## Ag5Ni3 in Cmmm, orthorhombic
r²SCAN results
net moment: 0.0 μB per atom

## MoO3 in R3, rhombohedral
r²SCAN+rVV10 results
net moment: 0.0 μB per atom

## ZrPdNiGa in F-43m, on the lattice of ZrPdNiSn
r²SCAN results
net moment: 0.0 μB per atom

## Al3CsSb2Te2 in I-4m2, tetragonal
HSE06+D3 results
net moment: 0.0 μB per atom